{"compound": "triclinic CoVO3 (cobalt vanadium oxide)", "space_group": "P-1, no. 2", "method": "r2SCAN+U", "atomic volume [Å³/atom]": 10.1}
{"compound": "tetragonal Al5P2As2Sb", "space_group": "I-4m2, no. 119", "method": "LDA", "atomic volume [Å³/atom]": 22.5}
{"compound": "tetragonal intermetallic WPt3CuAg", "space_group": "I4/mmm, no. 139", "method": "EAM (force field)", "atomic volume [Å³/atom]": 14.9}
{"compound": "hexagonal intermetallic PrRhSn", "space_group": "P-62m, no. 189", "method": "r2SCAN", "atomic volume [Å³/atom]": 22.6}
{"compound": "FrSr2AtO6", "space_group": "R3", "method": "r2SCAN", "atomic volume [Å³/atom]": 19.2}
{"compound": "Ti2PtAl3", "space_group": "Cmmm", "method": "MACE-MPA-0 (machine-learned potential)", "atomic volume [Å³/atom]": 15.4}
{"compound": "MgSc2Zn", "space_group": "P4mm", "method": "HSEsol+SOC", "atomic volume [Å³/atom]": 20.8}
{"compound": "orthorhombic Ni2PtO4 (nickel platinum oxide)", "space_group": "Cmmm, no. 65", "method": "HSE06", "atomic volume [Å³/atom]": 10.9}